{"formula": "chalcopyrite SnCdAs2", "xc": "PET-OMat-S (machine-learned potential)", "unit cell volume [Å³]": 473.7, "number of atoms in the cell": 16}
{"formula": "bismuth indium telluride Bi3InTe6", "sg": "R3m", "xc": "r2SCAN+rVV10", "unit cell volume (hexagonal axes, Z = 3) [Å³]": 1027}
{"formula": "cadmium tin sulfide Cd2SnS3", "sg": "P-3m1", "xc": "optPBE-vdW", "unit cell volume [Å³]": 135.2, "number of atoms in the cell": 6}
{"formula": "strontium platinum phosphide SrPtP", "sg": "Pmc21", "xc": "r²SCAN", "unit cell volume (Z = 4) [Å³]": 261.4}